Calculated properties

* Rb2MgH4 in I4/mmm: r2SCAN volume of the unit cell (Z = 2) 242.3 Å³
* Gd2VO5 in C2/c: r2SCAN+U volume of the unit cell 933.1 Å³, number of formula units Z 8, volume per atom 14.58 Å³
* Al<sub>3</sub>InO<sub>8</sub>Zn<sub>2</sub> in Cm, #8: MACE-MPA-0 (machine-learned potential) volume of the unit cell 302.6 Å³, number of formula units Z 2, volume per atom 10.81 Å³
* Bi<sub>3</sub>SbTe<sub>6</sub> in R3m, #160: LDA volume of the unit cell (hexagonal axes) 980.9 Å³, number of atoms in the cell 30, volume per atom 32.70 Å³
* Br<sub>6</sub>CdCsSc in P312, #149: PET-MAD-S 1.6 (machine-learned potential) volume of the unit cell 348.8 Å³, number of formula units Z 1
* CsK2SnBS5 in C2/c: r2SCAN+rVV10 volume of the unit cell (Z = 8) 2240 Å³
* Au<sub>4</sub>Lu<sub>3</sub>ScSn<sub>4</sub> in P-43m, #215: PBE volume of the unit cell (Z = 1) 290.6 Å³
* CaLaAu2As2 in P-3m1: PBEsol volume of the unit cell 135.1 Å³, number of atoms in the cell 6